First-principles data

Calculations on quartz-type BAsO4 [P3121] with DFT-r2SCAN yield a unit cell volume (18 atoms) of 186.3 Å³. With MACE-MPA-0 (machine-learned potential), we obtain for orthorhombic Co2 Ir1 Ni3 Rh2 [Fmmm] a cell volume (32 atoms) of 398.5 Å³ and a volume per atom of 12.45 Å³. Calculations on FeNbO4 [F222] with PET-OMat-S (machine-learned potential) yield a cell volume of 310.6 Å³ and a number of atoms in the cell of 24. Calculations on NbWSSe3 [P3m1] with r²SCAN+D3(BJ) yield a volume of the conventional unit cell (Z = 1) of 123.7 Å³. With DFT-HSE06, we obtain for LiCuInAlTe4 [I-4] a conventional cell volume (16 atoms) of 481.9 Å³ and a volume per atom of 30.12 Å³. Calculations on AlB2-type ScB₂ with DFT-PBE yield a volume of the unit cell (3 atoms) of 30.20 Å³ and a volume per atom of 10.07 Å³. With DFT-PBEsol, we obtain for hexagonal La1 Lu1 O3 [P6̄m2] a volume of the conventional unit cell of 98.20 Å³ and a number of atoms in the cell of 5. With PET-OMat-S (machine-learned potential), we obtain for rhombohedral As4 Ga4 S1 Zn1 [R3m] a cell volume V (hexagonal axes) of 695.9 Å³ and a number of formula units Z of 3. With DFT-r2SCAN, we obtain for tetragonal Nb4 Ru5 V1 [P4/mmm] a volume of the conventional unit cell (Z = 1) of 153.2 Å³ and a volume per atom of 15.32 Å³. With Stillinger-Weber (force field), we obtain for monoclinic Cd6 S1 Se1 Te4 [Cm] a volume of the unit cell (24 atoms) of 843.7 Å³. With DFT-r2SCAN, we obtain for NaThCoH6 [F-43m] a unit cell volume (Z = 4) of 339.5 Å³. Calculations on tetragonal Ga4 Sb2 Se1 Sn1 [I4̄2m] with DFT (LDA) yield a cell volume of 428.4 Å³ and a number of atoms in the cell of 16. With DFT-r2SCAN, we obtain for BaZnAs2O7 [P21/c] a unit cell volume (44 atoms) of 645.5 Å³ and a volume per atom of 14.67 Å³. Calculations on tetragonal Mg3 Pd4 Ta1 [P4/mmm] with PET-OMat-S (machine-learned potential) yield a unit cell volume (Z = 1) of 129.7 Å³. Calculations on orthorhombic NiGe [Pnma] with MACE-MPA-0 (machine-learned potential) yield a unit cell volume of 109.7 Å³ and a number of formula units Z of 4. Calculations on tetragonal As4 Cd1 Si2 Zn1 [I4̄] with DFT-HSE06 yield a conventional cell volume of 364.1 Å³ and a number of formula units Z of 2. With DFT-PBEsol, we obtain for monoclinic Cs1 In1 Te3 [P2₁/c] a volume of the unit cell (Z = 4) of 803.7 Å³. With r²SCAN+SOC, we obtain for orthorhombic Ge1 Si1 Sn1 [Imm2] a unit cell volume of 306.6 Å³, a number of formula units Z of 4 and a volume per atom of 25.55 Å³. Calculations on wurtzite HgTe [P6₃mc] with PBE+D3 yield a unit cell volume (Z = 2) of 142.3 Å³ and a volume per atom of 35.57 Å³. With DFT-r2SCAN, we obtain for Ag2GeS3 [Cmc21] a cell volume V of 536.6 Å³, a number of atoms in the cell of 24 and a volume per atom of 22.36 Å³. With DFT-r2SCAN, we obtain for Zr2Rh5ZnB2 [P4/mbm] a conventional cell volume of 268.0 Å³, a number of atoms in the cell of 20 and a volume per atom of 13.40 Å³. With vdW-DF2, we obtain for cubic double perovskite Ba₂ZnWO₆ a volume of the conventional unit cell of 582.4 Å³ and a number of atoms in the cell of 40. Calculations on β-ThSi₂ with r²SCAN+rVV10 yield a unit cell volume (Z = 1) of 60.81 Å³ and a volume per atom of 20.27 Å³. With MS1, we obtain for tetragonal Al1 Au5 [P4/mmm] a unit-cell volume (Z = 1) of 99.47 Å³. With DFT-r2SCAN, we obtain for rhombohedral Al1 Ga3 In1 P5 [R3m] a unit cell volume (hexagonal axes) of 639.8 Å³ and a number of atoms in the cell of 30. With DFT-PBEsol, we obtain for tetragonal Al1 Cu1 Zn2 [I4̄m2] a unit cell volume of 108.7 Å³, a number of atoms in the cell of 8 and a volume per atom of 13.59 Å³. Calculations on LaMg3Pd2 [C2/m] with DFT-r2SCAN yield a cell volume (24 atoms) of 529.0 Å³ and a volume per atom of 22.04 Å³. Calculations on LaMg4Si3 [P4/mmm] with DFT-r2SCAN yield a unit cell volume of 171.1 Å³ and a number of formula units Z of 1. With DFT-PBEsol, we obtain for rhombohedral Cl3 Cs2 I3 Pb1 [R3m] a cell volume V (hexagonal axes) of 1054 Å³ and a number of atoms in the cell of 27. Calculations on trigonal Si1 Sn7 [P3m1] with DFT-r2SCAN yield a unit cell volume of 265.8 Å³, a number of formula units Z of 1 and a volume per atom of 33.22 Å³. Calculations on rhombohedral O3 Sb1 V1 [R3̄] with r²SCAN+rVV10 yield a unit cell volume (hexagonal axes) of 440.7 Å³ and a number of formula units Z of 6. Calculations on Ga1 Sb1 with DFT-PBEsol yield a cell volume V (Z = 4) of 228.3 Å³ and a volume per atom of 28.54 Å³.